DFT results

When GaAsO4 (gallium arsenate) (I4_1md) is calculated with HSE06, the total spin moment is 0.00 μB/formula unit.
We ran r2SCAN on Zr5Sn (Cmmm) and found that its total spin moment is 0.00 μB/formula unit.